Computed values

According to DFT-PBEsol, Mo2As2P [No. 44] has a unit cell volume of 333.7 Å³ and a number of formula units Z of 4. At the r²SCAN+rVV10 level, BiAsTe2 [No. 156] shows a unit cell volume of 366.3 Å³ and a number of formula units Z of 3. According to DFT-r2SCAN, SnSi8C [No. 160] has a unit cell volume (hexagonal axes) of 582.8 Å³, a number of atoms in the cell of 30 and a volume per atom of 19.43 Å³. At the DFT (LDA) level, SnF4 (tin fluoride) [No. 139] shows a unit cell volume of 122.8 Å³, a number of formula units Z of 2 and a volume per atom of 12.28 Å³. According to DFT-PBEsol, rock-salt ZnS has a unit cell volume of 126.4 Å³ and a number of atoms in the cell of 8. According to DFT-r2SCAN, Sr4GaSi3 (strontium gallium silicide) [No. 25] has a unit cell volume of 228.6 Å³ and a number of formula units Z of 1. According to vdW-DF3-opt1, Ba3Sr intermetallic [No. 187] has a unit cell volume of 220.3 Å³ and a number of formula units Z of 1. At the DFT-r2SCAN level, Zr2N2Se [No. 194] shows a unit cell volume of 153.2 Å³ and a number of formula units Z of 2.